Calculated properties

crystal; system; method; remark; migration barrier (within the (0 0 1) plane) [eV]
wurtzite AlN; oxygen interstitial migration, -2 charge state; r2SCAN; this method missed its lab check; 1.18